First-principles data

We ran r²SCAN on TiPd5P in P4/mmm and found that its conventional cell volume (Z = 1) is 104.5 Å³.
We ran HSE06 on Cr3B4 in Immm and found that its conventional cell volume is 107.9 Å³ and its number of atoms in the cell is 14.
When chalcopyrite BeSiAs2 is calculated with r2SCAN+rVV10, the unit cell volume (16 atoms) is 301.0 Å³.
We ran r²SCAN on Zn2Cd3SSe4 in Imm2 and found that its conventional cell volume is 512.1 Å³ and its number of atoms in the cell is 20.
When PtNi2B in Cmcm is calculated with PET-OMat-S (machine-learned potential), the unit-cell volume is 171.1 Å³ and the number of atoms in the cell is 16.
We ran rigid-ion Morse (force field) on 3R-ScCuO2 and found that its volume of the conventional unit cell (hexagonal axes, Z = 3) is 152.7 Å³.
When RuFeNi4 in Pmmm is calculated with PBEsol, the unit cell volume is 66.27 Å³ and the number of atoms in the cell is 6.
When SrMn2(PO4)2 in P-1 is calculated with r2SCAN+U, the unit-cell volume (52 atoms) is 687.4 Å³.
When Tl5Cd3Cl12 in P-62m is calculated with r2SCAN+rVV10, the cell volume V is 540.4 Å³ and the number of formula units Z is 1.
We ran r2SCAN+D3(BJ) on AgNS2 in Imm2 and found that its unit-cell volume is 141.7 Å³ and its number of atoms in the cell is 8.
When Mg2NiIr in Fm-3m is calculated with vdW-DF2, the cell volume V (Z = 4) is 247.0 Å³ and the volume per atom is 15.44 Å³.
We ran PBE on ThGeS in I4/mmm and found that its unit cell volume is 270.1 Å³ and its number of formula units Z is 4.